Calculated properties

Q: What does DFT (r2SCAN) give for NaNbO3 (No. 33)?
A: The average on-site harmonic force constant for sodium is 46 N/m, the average on-site harmonic force constant for niobium is 475 N/m and the average on-site harmonic force constant for oxygen is 202 N/m.

Q: What does DFT (r2SCAN) give for Ca2Pt7AlP3 (No. 119)?
A: The theoretical energy gap including spin-orbit interaction is 0.00 eV.

Task: estimate the r2SCAN+rVV10 result for amorphous Si66H34 at 2.218 g/cm³ (remark: a learned potential made the glass).
Answer: cv (harmonic, 500 K) 1.04 J/(g K) and cv (harmonic, 600 K) 1.09 J/(g K)

Task: estimate the DFT (r2SCAN) result for Na2N2O3·H2O (No. 57).
Answer: bulk modulus B 41 GPa

Q: What does r2SCAN+D3(BJ)-ATM give for a neutral Y-on-Sc antisite (site 1 of 3) in YScN2 (C2) (36-atom cell, from the pure elements)?
A: The energy of formation is 0.48 eV.

Task: estimate the r2SCAN+rVV10 result for amorphous In64Ge30Sn6 oxide (remark: a learned potential made the glass; this method failed its lab check; its conductivities tend to be low).
Answer: Allen–Feldman thermal conductivity κAF at T = 600 K 0.801 W m⁻¹ K⁻¹

Q: What does r2SCAN+SOC give for Ag2Te3 (Immm)?
A: The DOS near EF (about ±0.2 eV) is 0.270 states/eV per atom.

Task: estimate the DFT (r2SCAN) result for Sc2Pt6B (No. 166).
Answer: volumetric mass density 15.40 g/cm3, energy relative to competing phases 34 meV atom⁻¹, atomisation energy per atom 6.39 eV/atom and density of states at the Fermi level 0.33 per eV per atom

Task: estimate the DFT (r2SCAN) result for SbOF3 (No. 19).
Answer: band-gap shift per unit pressure 46.6 meV/GPa, theoretical band gap volume deformation potential -2.14 eV, theoretical aV (lowest direct gap) -2.30 eV and bulk modulus −V(∂P/∂V) 45.9 GPa

Task: estimate the r2SCAN+rVV10 result for Ti3CTe3 (No. 11).
Answer: Ti 3d PDOS at EF (states/eV/Ti atom) 0.64, C 2p PDOS at EF (states/eV/C atom) 0.033, Te 5s PDOS at EF (states/eV/Te atom) 0.005 and Te 5p PDOS at EF (states/eV/Te atom) 0.19

Q: What does hybrid DFT (HSE06) give for a disordered solid solution of CuSc0.767Al0.233O2 (No. 166)?
A: The band gap from the valence band maximum to the conduction band edge near k = (0.46, 0, 1.02) is 3.60 eV, the Eg to the CB edge at Γ is 3.82 eV and the band gap from the valence band maximum to the conduction band edge near k = (0.42, 0.13, 0.89) is 3.84 eV.

Task: estimate the r2SCAN + spin-orbit coupling result for hole transport in ZnMoN2 (No. 194) (remark: The undoped crystal's own electrons and holes change the coefficient by 10 μV/K or more up to 10¹⁹ per cm³ at 600 K and up to 10¹⁹ at 900 K, and the second set's often at heavier doping and lower temperature too. Those values, of which some even have their sign reversed, hang on the gap, and on giving electrons and holes the same relaxation time. r2SCAN usually makes a gap too narrow. HSE06 gives these bands a gap of 0.98 eV).
Answer: maximum PF/τ at 300 K 3.6 ×10¹⁰ W/(m K² s), maximum PF/τ at 600 K 12 ×10¹⁰ W/(m K² s) and maximum PF/τ at 900 K 21 ×10¹⁰ W/(m K² s)

Task: estimate the HSEsol result for Fe7Pt (No. 229).
Answer: magnetic moment per atom 2.59 μ_B/atom

Task: estimate the DFT (r2SCAN) result for SrCa3Mg (No. 221).
Answer: unscreened plasma frequency 2.52 eV, root-mean-square Fermi velocity 3.19 ×10⁵ m/s, ρ0 × λ 27.1 ×10⁻¹⁶ Ω m² and spin polarization of the current -23 %

Task: estimate the hybrid DFT (HSE06) result for the (01-12) surface of GaMoF6 (R-3) (ending in F over 2 F, from the bulk band edges).
Answer: surface ionization potential (IP) 8.67 eV

Task: estimate the DFT (r2SCAN) result for Pd3Sn4 (No. 72) (NM calculation).
Answer: enthalpy of formation -0.34 eV/atom